Computed values

[r²SCAN+rVV10] P63/mmc Nb2AlC(0001) on Pbcn CaNb2O6(010): d_min (film–substrate) = 2.08 Å, interface dipole Δ = 0.681 eV